W5Mo4 (I4/mmm), -1% biaxial strain in the (100) plane; PBEsol; cell volume per atom: 15.3 Å^3/atom
Ga₄PtRu₃ (Pmmm, No. 47); r²SCAN; cell volume per atom: 13.7 Å^3/atom
InRuCsH₆ (P312, No. 149); r2SCAN shifted to the HSE06 gap; direct absorption onset at α = 1 μm⁻¹: 3.35 eV; calculated absorption edge offset above E_g: 0.02 eV; direct absorption onset at α = 10 μm⁻¹: 3.75 eV; linear absorption coefficient (direct transitions, 589 nm): 0.00 per μm; ideal solar cell efficiency η (thickness L = 0.5 μm, direct absorption): 1.9 %
Mg3Fe3O8 (R-3m); r2SCAN+U; Fe 3d projected DOS at the Fermi level (states/eV per Fe atom): 0.21; O 2p projected DOS at the Fermi level (states/eV per O atom): 0.22